{"compound": "HgInZrI₆", "space_group": "No. 149", "method": "r2SCAN+rVV10", "magnitude of the In spin magnetic moment with spin-orbit coupling [μB]": 0.20, "magnitude of the Zr spin magnetic moment with spin-orbit coupling [μB]": 0.24}
{"compound": "Ta₃NbS₆", "space_group": "No. 182", "method": "DFT (r2SCAN)", "magnitude of the Nb spin magnetic moment with spin-orbit coupling [μB]": 1.13}
{"compound": "K₃Pu₃VS₈", "space_group": "No. 166", "method": "r2SCAN+rVV10", "magnitude of the Pu spin magnetic moment with spin-orbit coupling [μB]": 4.31, "magnitude of the V spin magnetic moment with spin-orbit coupling [μB]": 1.86, "total spin mag. moment incl. SO coupling [μB per formula unit]": 15.56}
{"compound": "NaMnICl₂", "space_group": "No. 11", "method": "r2SCAN+U+rVV10", "magnitude of the Mn spin magnetic moment with spin-orbit coupling [μB]": 4.38}
{"compound": "FrCuUSe₃", "space_group": "No. 63", "method": "r2SCAN+rVV10", "magnitude of the U spin magnetic moment with spin-orbit coupling [μB]": 1.88, "total spin mag. moment incl. SO coupling [μB per formula unit]": 1.90}
{"compound": "IrPd₈Pt₂", "space_group": "No. 12", "method": "DFT (r2SCAN)", "magnitude of the Ir spin magnetic moment with spin-orbit coupling [μB]": 0.41, "magnitude of the Pd spin magnetic moment with spin-orbit coupling [μB]": 0.13, "magnitude of the Pt spin magnetic moment with spin-orbit coupling [μB]": 0.14, "total spin mag. moment incl. SO coupling [μB per formula unit]": 1.63}
{"compound": "Ag₂PbNpBr₈", "space_group": "No. 2", "method": "r2SCAN+U", "magnitude of the Np spin magnetic moment with spin-orbit coupling [μB]": 2.85, "total spin mag. moment incl. SO coupling [μB per formula unit]": 2.88}
{"compound": "Rb₂LiUTe₄", "space_group": "No. 10", "method": "r2SCAN+rVV10", "magnitude of the U spin magnetic moment with spin-orbit coupling [μB]": 1.55}
{"compound": "CsNp₂F₇", "space_group": "No. 38", "method": "r2SCAN+U", "magnitude of the Np spin magnetic moment with spin-orbit coupling [μB]": 3.33}
{"compound": "La₃FeSn₃", "space_group": "No. 12", "method": "DFT (r2SCAN)", "magnitude of the Fe spin magnetic moment with spin-orbit coupling [μB]": 3.00}
{"compound": "Ba2Ir2Zn", "space_group": "Immm", "method": "DFT (r2SCAN)", "magnitude of the Ir spin magnetic moment with spin-orbit coupling [μB]": 0.31}
{"compound": "Y₂MnNpO₈", "space_group": "No. 12", "method": "DFT (r2SCAN)", "magnitude of the Mn spin magnetic moment with spin-orbit coupling [μB]": 3.20}
{"compound": "MnUSe₄", "space_group": "No. 10", "method": "r2SCAN+rVV10", "magnitude of the Mn spin magnetic moment with spin-orbit coupling [μB]": 3.85, "magnitude of the U spin magnetic moment with spin-orbit coupling [μB]": 1.36, "magnitude of the Se spin magnetic moment with spin-orbit coupling [μB]": 0.13, "total spin mag. moment incl. SO coupling [μB per formula unit]": 4.94}
{"compound": "Li₂UMoO₆", "space_group": "No. 1", "method": "r2SCAN+U", "magnitude of the Mo spin magnetic moment with spin-orbit coupling [μB]": 1.05}
{"compound": "Ti₅FeIr₆", "space_group": "No. 71", "method": "DFT (r2SCAN)", "magnitude of the Fe spin magnetic moment with spin-orbit coupling [μB]": 2.94, "total spin mag. moment incl. SO coupling [μB per formula unit]": 1.95}
{"compound": "Sc₅In₂Te₂", "space_group": "No. 64", "method": "DFT (r2SCAN)", "magnitude of the Sc spin magnetic moment with spin-orbit coupling [μB]": 0.37, "total spin mag. moment incl. SO coupling [μB per formula unit]": 3.00}